According to r2SCAN, SrScHfPt2 (space group I-4m2) has a bare Drude plasma energy of 2.90 eV, a minimum Drude plasma frequency over polarization directions of 2.83 eV, a lowest-energy plasmon of 12.19 eV, an αs (opaque sample) of 51 %, a luminous transmittance of a 10 nm thick film of 32 % and a bandwidth of hyperbolic dispersion of 0.00 eV. According to r2SCAN, Sc4RhCu2Al (space group R-3m) has a bare Drude plasma energy of 3.77 eV, a minimum Drude plasma frequency over polarization directions of 3.03 eV, a lowest-energy plasmon of 13.18 eV, a −ε1/ε2 at 633 nm of 0.12, an αs (opaque sample) of 43 % and a luminous transmittance of a 10 nm thick film of 35 %. At the r2SCAN level, Ru5Rh (space group Cm) shows a bare Drude plasma energy of 7.41 eV, a minimum Drude plasma frequency over polarization directions of 6.66 eV, a lowest-energy plasmon of 10.55 eV, a −ε1/ε2 at 633 nm of 0.02, an αs (opaque sample) of 26 % and a luminous transmittance of a 10 nm thick film of 6 %. According to r²SCAN+rVV10, LaSe3 (space group Cmcm) has a bare Drude plasma energy of 6.31 eV, a minimum Drude plasma frequency over polarization directions of 0.43 eV, a lowest-energy plasmon of 8.44 eV, a −ε1/ε2 at 633 nm of 3.0 and an αs (opaque sample) of 38 %. At the r2SCAN level, Li2TaO3 (space group Immm) shows a bare Drude plasma energy of 4.02 eV, a minimum Drude plasma frequency over polarization directions of 0.85 eV, a lowest-energy plasmon of 2.90 eV, a width of the transparent region above the plasmon frequency of 2.29 eV and an αs (opaque sample) of 54 %. At the r2SCAN level, Ba3Zn2Ge2 (space group C2/m) shows a bare Drude plasma energy of 2.01 eV, a minimum Drude plasma frequency over polarization directions of 1.49 eV, a lowest-energy plasmon of 9.93 eV, an αs (opaque sample) of 56 %, a luminous transmittance of a 10 nm thick film of 34 % and a bandwidth of hyperbolic dispersion of 0.00 eV. According to r²SCAN+rVV10, La4InTe2Se (space group P2/m) has a bare Drude plasma energy of 2.77 eV, a minimum Drude plasma frequency over polarization directions of 2.56 eV, a lowest-energy plasmon of 10.82 eV, an αs (opaque sample) of 59 %, a luminous transmittance of a 10 nm thick film of 53 % and a bandwidth of hyperbolic dispersion of 0.00 eV. According to r2SCAN, Pt2AuZn4 (space group Cmmm) has a bare Drude plasma energy of 5.89 eV, a minimum Drude plasma frequency over polarization directions of 3.91 eV, a lowest-energy plasmon of 12.40 eV, a −ε1/ε2 at 633 nm of 0.56 and an αs (opaque sample) of 35 %.